DFT results

We ran HSEsol on tetragonal TlSe (#140) and found that its unit cell volume (Z = 8) is 443.0 Å³.
We ran PET-OMat-S (machine-learned potential) on Mo3Mn (#65) and found that its cell volume V is 117.4 Å³, its number of atoms in the cell is 8 and its volume per atom is 14.68 Å³.
When bcc Fe (#229) is calculated with rSCAN, the unit cell volume is 23.29 Å³ and the number of atoms in the cell is 2.
We ran DFT (LDA) on AlGe2Sb (#122) and found that its volume of the unit cell is 407.4 Å³ and its number of formula units Z is 4.
When Mg2CdZnO4 (P3m1) is calculated with DFT-PBE, the unit cell volume is 107.0 Å³ and the number of formula units Z is 1.
When V2NiRu7Si6 (#42) is calculated with DFT-r2SCAN, the conventional cell volume is 798.3 Å³ and the number of formula units Z is 4.
We ran DFT-r2SCAN on cristobalite-type BAsO4 and found that its cell volume V (Z = 2) is 137.0 Å³.
When Ce3Ga3Ge2O10S3 (#190) is calculated with r2SCANh, the unit cell volume is 653.9 Å³, the number of atoms in the cell is 42 and the volume per atom is 15.57 Å³.
When Cd2Al2Se5 (P21) is calculated with r2SCAN+rVV10, the conventional cell volume (18 atoms) is 463.7 Å³ and the volume per atom is 25.76 Å³.
We ran r2SCAN+rVV10 on CoTiSe4 (#10) and found that its unit cell volume is 122.3 Å³, its number of atoms in the cell is 6 and its volume per atom is 20.39 Å³.
We ran rev-vdW-DF2 on ZrSn3S8 (#12) and found that its unit cell volume is 554.0 Å³ and its number of formula units Z is 2.
We ran DFT-PBEsol on Ge2SnTiO6 (#123) and found that its cell volume (10 atoms) is 121.4 Å³.
We ran DFT-PBEsol on Mg3ZnSe4 (#166) and found that its conventional cell volume (hexagonal axes) is 473.8 Å³ and its number of formula units Z is 3.
When Ba3YbRu2O9 (P63/mmc) is calculated with DFT-r2SCAN, the cell volume V (Z = 2) is 432.0 Å³ and the volume per atom is 14.40 Å³.
We ran DFT-r2SCAN on MgIn2SiP4 (#121) and found that its volume of the unit cell is 371.8 Å³ and its number of formula units Z is 2.
We ran r2SCAN+rVV10 on InGeAsO6 (#149) and found that its unit cell volume is 93.69 Å³ and its number of formula units Z is 1.